r²SCAN run on Fe₂Pt (I4₁/amd, No. 141) finished: calculated VBM–CBM gap = 0.00 eV
r²SCAN run on ZnScO (R3̄, No. 148) finished: calculated VBM–CBM gap = 0.00 eV
r²SCAN run on BaLa₃ (P4/mmm, No. 123) finished: calculated VBM–CBM gap = 0.00 eV
DSH run on Sn3SeS5 (R3), -2.25% uniaxial strain along [11-20], other dimensions held finished: calculated VBM–CBM gap = 2.27 eV
rMS-RPBEl run on (112̄0) RbNaTeBr₆ surface (P312, No. 149), film 3.7 angstroms in thickness finished: calculated VBM–CBM gap = 0.00 eV
HSE06 run on Sr₂CoMoO₆ (Fm3̄m, No. 225) finished: calculated VBM–CBM gap = 2.26 eV
HSE06 run on Ce₂Hf₂O₇ pyrochlore finished: calculated VBM–CBM gap = 3.80 eV
GW (G₀W₀@r²SCAN) run on CoNbO₄ (C2/m, No. 12) finished: calculated VBM–CBM gap = 1.84 eV
PBEsol+DMFT run on CuNi₃Sn₃ (Cm, No. 8) finished: calculated VBM–CBM gap = 0.00 eV
HSE06 run on FeNbMo₂Se₈ (Pmm2, No. 25) finished: calculated VBM–CBM gap = 0.00 eV
HSE06+D3 run on HfZrPdS6 (P1), -1% biaxial strain in the (010) plane finished: calculated VBM–CBM gap = 1.46 eV
r²SCAN+U run on La₂FeGaO₆ (P2₁/c, No. 14) finished: calculated VBM–CBM gap = 2.41 eV
PBE0 run on Ag2VI3O11 (Pbca), on the r2SCAN+rVV10 structure finished: calculated VBM–CBM gap = 2.84 eV
r²SCAN run on Sc₄Mn₄Si₇ (I4/mmm, No. 139) finished: calculated VBM–CBM gap = 0.00 eV
HSE06 run on Hf₃Ni₄Sb₂As₂ (I4̄2m, No. 121) finished: calculated VBM–CBM gap = 0.64 eV
CAM-B3LYP run on Ba2InGaO5 (Cm), +1% biaxial strain in the (001) plane finished: calculated VBM–CBM gap = 6.45 eV
PBE0+SOC run on SrMgS2O8 (R-3), on the lattice of BaMgS2O8 finished: calculated VBM–CBM gap = 8.40 eV
vdW-DF3-opt2 run on (111) Hf₆Zr₂N surface (Fm3̄m, No. 225), film 20.6 angstroms in thickness finished: calculated VBM–CBM gap = 0.00 eV
r²SCAN run on Ca3PdIn3Sn2 (P-62m) finished: calculated VBM–CBM gap = 0.00 eV
LDA run on SrCaO2 (I41/amd) finished: calculated VBM–CBM gap = 3.30 eV
r²SCAN run on Y₃AsN₂ (P6₃/mmc, No. 194), without spin polarization finished: calculated VBM–CBM gap = 0.00 eV
r²SCAN+rVV10 run on GaGeSe (R3̄m, No. 166) finished: calculated VBM–CBM gap = 0.64 eV
rev-vdW-DF2 run on ScZrGe (P4/nmm) finished: calculated VBM–CBM gap = 0.00 eV
vdW-DF-cx run on RuIn3 (P42/mnm), +3.6% shear strain between [001] and [110] finished: calculated VBM–CBM gap = 0.17 eV
HSE06 run on cobalt dititanate (Cmcm, No. 63) finished: calculated VBM–CBM gap = 3.18 eV
r²SCAN run on KAlTe₂ (C2/c, No. 15) finished: calculated VBM–CBM gap = 2.59 eV
HSE06 run on Y3RhSi3 (Pnma) finished: calculated VBM–CBM gap = 0.00 eV
HSE06 run on Rb₃CuI₂ (Immm, No. 71), +0.5% equibiaxial strain in (001) finished: calculated VBM–CBM gap = 2.67 eV
PBEsol+DMFT run on BeAgVO₄ (I4̄, No. 82) finished: calculated VBM–CBM gap = 1.56 eV
r²SCAN run on MgPtZn₂ (I4/mmm, No. 139) finished: calculated VBM–CBM gap = 0.00 eV
B3LYP run on Hf2Sn3S4Se6 (P3m1) finished: calculated VBM–CBM gap = 1.57 eV
HSE06 run on CsNa2CuCl4 (Cmcm) finished: calculated VBM–CBM gap = 4.29 eV